{"formula": "orthorhombic K₂NaCoF₆", "sg": "Immm, No. 71", "xc": "r2SCAN+U", "E_form [eV atom⁻¹]": -2.78}
{"formula": "Bi3FeMo2O12", "sg": "C2/c", "xc": "RPBE", "E_form [eV atom⁻¹]": -1.50}